Simulation summary

Ba9Ge4O (I4/m, no. 87) / r2SCAN + SOC (remark: The undoped crystal's own electrons and holes change the coefficient by 10 μV/K or more up to 10¹⁸ per cm³ at 300 K, up to 10²⁰ at 600 K and up to 10²⁰ at 900 K, and the second set's often at heavier doping and lower temperature too. Those values, of which some even have their sign reversed, hang on the gap, and on giving electrons and holes the same relaxation time. r2SCAN usually makes a gap too narrow. HSE06 gives these bands a gap of 0.39 eV) / Sa (undoped, 300 K) -387 μV/K / Sa (undoped, 600 K) -242 μV/K / Sa (undoped, 900 K) -190 μV/K / thermoelectric power of the undoped crystal parallel to the c axis at 300 K -237 μV/K / thermoelectric power of the undoped crystal parallel to the c axis at 600 K -165 μV/K / thermoelectric power of the undoped crystal parallel to the c axis at 900 K -106 μV/K
Bi2Sn2Se5 (P-3m1, no. 164) / r2SCAN + SOC (remark: The undoped crystal's own electrons and holes change the coefficient by 10 μV/K or more up to 10¹⁹ per cm³ at 300 K, up to 10²⁰ at 600 K and up to 10²⁰ at 900 K, and the second set's often at heavier doping and lower temperature too. Those values hang on the gap, and on giving electrons and holes the same relaxation time. r2SCAN usually makes a gap too narrow. HSE06 gives these bands a gap of 0.14 eV) / Sa (undoped, 300 K) 41 μV/K / Sa (undoped, 600 K) 65 μV/K / Sa (undoped, 900 K) 46 μV/K / thermoelectric power of the undoped crystal parallel to the c axis at 300 K 213 μV/K / thermoelectric power of the undoped crystal parallel to the c axis at 600 K 260 μV/K / thermoelectric power of the undoped crystal parallel to the c axis at 900 K 247 μV/K
Cu(C4H4N2)(SCN) (P21) / r2SCAN + SOC / thermoelectric power of the undoped crystal along its lowest-resistivity direction at 900 K 814 μV/K / S (undoped, second-best conducting axis, 900 K) 809 μV/K
Sn3O4 (Pbam, no. 55) / r2SCAN + SOC (remark: The undoped crystal's own electrons and holes change the coefficient by 10 μV/K or more up to 10¹⁸ per cm³ at 900 K, and the second set's often at heavier doping and lower temperature too. Those values hang on the gap, and on giving electrons and holes the same relaxation time. r2SCAN usually makes a gap too narrow. HSE06 gives these bands a gap of 1.77 eV) / Seebeck coefficient S of the undoped material at 600 K -329 μV/K / Seebeck coefficient S of the undoped material at 900 K -298 μV/K
BaAl2As2 (P2_1/c, no. 14) / HSE06 + SOC / Seebeck coefficient S of the undoped material at 900 K -170 μV/K
Al2SiSe (I-42d) / r2SCAN + SOC / Seebeck coefficient S of the undoped material at 900 K -241 μV/K
CuAlGeTe4 (I-4) / r2SCAN + SOC (remark: The undoped crystal's own electrons and holes change the coefficient by 10 μV/K or more up to 10¹⁸ per cm³ at 300 K, up to 10¹⁹ at 600 K and up to 10²⁰ at 900 K, and the second set's often at heavier doping and lower temperature too. Those values hang on the gap, and on giving electrons and holes the same relaxation time. r2SCAN usually makes a gap too narrow. HSE06 gives these bands a gap of 0.56 eV) / Sa (undoped, 300 K) 100 μV/K / Sa (undoped, 600 K) 54 μV/K / Sa (undoped, 900 K) 52 μV/K / thermoelectric power of the undoped crystal parallel to the c axis at 300 K -129 μV/K / thermoelectric power of the undoped crystal parallel to the c axis at 600 K -71 μV/K / thermoelectric power of the undoped crystal parallel to the c axis at 900 K -40 μV/K
Sb2Se2S (R-3m) / HSE06 + SOC / Sa (undoped, 300 K) -106 μV/K / Sa (undoped, 600 K) -64 μV/K / Sa (undoped, 900 K) -40 μV/K / thermoelectric power of the undoped crystal parallel to the c axis at 600 K 75 μV/K / thermoelectric power of the undoped crystal parallel to the c axis at 900 K 124 μV/K
AgInS2 (R-3m, no. 166) / HSE06 + SOC / Seebeck coefficient S of the undoped material at 600 K -112 μV/K / Seebeck coefficient S of the undoped material at 900 K -67 μV/K
HfTi2Ni3PdAs4 (Pm, no. 6) / r2SCAN + SOC (remark: The undoped crystal's own electrons and holes change the coefficient by 10 μV/K or more up to 10²⁰ per cm³ at 300 K, up to 10²¹ at 600 K and up to 10²¹ at 900 K, and the second set's often at heavier doping and lower temperature too. Those values, of which some even have their sign reversed, hang on the overlap, and on giving electrons and holes the same relaxation time. r2SCAN can close a real gap. HSE06 gives these bands no gap) / intrinsic S at T = 300 K along the principal axis with the smallest σ -26 μV/K / intrinsic S at T = 600 K along the principal axis with the smallest σ -62 μV/K / intrinsic S at T = 900 K along the principal axis with the smallest σ -87 μV/K
K2PtTe2 (Immm, no. 71) / r2SCAN + SOC (remark: The undoped crystal's own electrons and holes change the coefficient by 10 μV/K or more up to 10¹⁹ per cm³ at 900 K, and the second set's often at heavier doping and lower temperature too. Those values, of which some even have their sign reversed, hang on the gap, and on giving electrons and holes the same relaxation time. r2SCAN usually makes a gap too narrow. HSE06 gives these bands a gap of 1.39 eV) / Seebeck coefficient S of the undoped material at 600 K -538 μV/K / Seebeck coefficient S of the undoped material at 900 K -371 μV/K
InGa2AlS6 (C2/c) / r2SCAN + SOC / Seebeck coefficient S of the undoped material at 900 K -721 μV/K
Ge3TeSe2 (P2_1/m, no. 11) / HSE06 + SOC / Seebeck coefficient S of the undoped material at 300 K -396 μV/K / Seebeck coefficient S of the undoped material at 600 K -209 μV/K / Seebeck coefficient S of the undoped material at 900 K -154 μV/K
ThCu2Si2 (I4/mmm, no. 139) / r2SCAN + SOC (remark: The undoped crystal's own electrons and holes change the coefficient by 10 μV/K or more up to 10²¹ per cm³ at 300 K, up to 10²¹ at 600 K and up to 10²¹ at 900 K, and the second set's often at heavier doping and lower temperature too. Those values, of which some even have their sign reversed, hang on the overlap, and on giving electrons and holes the same relaxation time. r2SCAN can close a real gap) / Sa (undoped, 300 K) 1 μV/K / Sa (undoped, 600 K) 1 μV/K / Sa (undoped, 900 K) -1 μV/K / thermoelectric power of the undoped crystal parallel to the c axis at 300 K 10 μV/K / thermoelectric power of the undoped crystal parallel to the c axis at 600 K 5 μV/K / thermoelectric power of the undoped crystal parallel to the c axis at 900 K -8 μV/K
InGaAsP (R3m) / r2SCAN + SOC (remark: The undoped crystal's own electrons and holes change the coefficient by 10 μV/K or more up to 10¹⁸ per cm³ at 600 K and up to 10¹⁹ at 900 K, and the second set's often at heavier doping and lower temperature too. Those values, of which some even have their sign reversed, hang on the gap, and on giving electrons and holes the same relaxation time. r2SCAN usually makes a gap too narrow. HSE06 gives these bands a gap of 0.61 eV) / Sa (undoped, 300 K) -228 μV/K / Sa (undoped, 600 K) -144 μV/K / Sa (undoped, 900 K) -108 μV/K / thermoelectric power of the undoped crystal parallel to the c axis at 300 K -452 μV/K / thermoelectric power of the undoped crystal parallel to the c axis at 600 K -238 μV/K / thermoelectric power of the undoped crystal parallel to the c axis at 900 K -156 μV/K
YN (P63/mmc) / HSE06 + SOC / Seebeck coefficient S of the undoped material at 900 K -48 μV/K